Simulation summary

Formula  Symmetry  Theory  Result
lutetium indium sulfide (LuInS2)  R-3m, no. 166  optB86b-vdW  volume of the unit cell (hexagonal axes) 290.4 Å³; number of atoms in the cell 12
silver gallium selenide (AgGaSe2)  P-4m2, no. 115  HISS  cell volume 98.67 Å³; number of formula units Z 1; volume per atom 24.67 Å³
PdNiGe  P4/nmm  SevenNet-0 (machine-learned potential)  cell volume V 83.29 Å³; number of atoms in the cell 6
InNbO4  C2/m  DFT-PBEsol  unit cell volume (Z = 4) 341.7 Å³; volume per atom 14.24 Å³